Sc2GaTiO5 (space group Cm) by r²SCAN+U => magnetic moment per formula unit 0.00 μB
Fe$_{13}$Re$_{3}$ (space group No. 38) by DFT (r2SCAN) => total spin moment 31.87 μB/formula unit
Pb$_{6}$Tl$_{6}$CdCs$_{6}$ (space group No. 148) by DFT (r2SCAN) => magnetic moment per formula unit 0.00 μB
BiLa$_{3}$Se$_{3}$ (space group No. 161) by r²SCAN+rVV10 => total spin moment 0.00 μB/formula unit
NaGeP (space group P213) by DFT (r2SCAN) => net moment per formula unit 0.00 μB
marshite (CuI) by HSE06+D3 => net magnetic moment 0.00 μB/formula unit
KGdOF2 (space group Pnma) by DFT (r2SCAN) => net magnetic moment 0.00 μB per formula unit
Nb$_{2}$SrBa$_{3}$O$_{9}$ (space group No. 194) by DFT (r2SCAN) => total magnetic moment 0.00 μB/formula unit
stannite Cu2CdSiTe4 (space group I-42m) by r²SCANh => total spin moment 0.00 μB/formula unit
FeCo2Ga (space group Fm-3m) by hybrid DFT (HSE06) => total spin moment per formula unit 5.54 μB
delafossite LuAgO$_{2}$ (space group No. 166) by hybrid DFT (HSE06) => total magnetic moment per formula unit 0.00 μB
C15 TaCo2 (space group Fd-3m) by hybrid DFT (HSE06) => total magnetic moment 5.05 μB/formula unit
BaMnRuP2 (space group P4/nmm) by DFT (r2SCAN) => M$_{tot}$ per f.u. 0.00 μ_B
Ti5Te6 (space group C2/m) by r²SCAN+rVV10 (remark: the magnetic order is undecided) => magnetic moment per formula unit 0.00 μB
UIBr6 (space group C2/m) by r²SCAN+rVV10 => magnetic moment per formula unit 1.00 μB
Mg4Cd8Zn4OTe15 (space group P1) by HSEsol => net magnetic moment 0.00 μB per formula unit
UCN (space group No. 12) by DFT (r2SCAN) => magnetic moment 0.00 μB per formula unit
HfNaF$_{5}$ (space group No. 62) by DFT (r2SCAN) => net moment 0.00 μB/formula unit
CuBiP$_{2}$Se$_{6}$ (space group No. 15) by HSE06+D3 => total magnetic moment per formula unit 0.00 μB
InTeCl (space group No. 6) by optB86b-vdW => magnetic moment 0.00 μB per formula unit
TeSe$_{5}$ (space group No. 5) by r²SCAN+rVV10 => magnetic moment 0.00 μB per formula unit
PaMgLi$_{2}$Te$_{4}$ (space group No. 10) by r²SCAN+rVV10 => net magnetic moment 0.00 μB/formula unit
LuSc2N2 (space group P-3m1) by r²SCAN+D4 => total magnetic moment 0.00 μB per formula unit
Bi$_{8}$K$_{2}$Se$_{13}$ (space group No. 12) by DFT (r2SCAN) => total magnetic moment per formula unit 0.00 μB